First-principles data

PBEsol predicts that Mg2Ni (Fm-3m) has a cell volume V of 224.3 Å³ and a number of atoms in the cell of 12.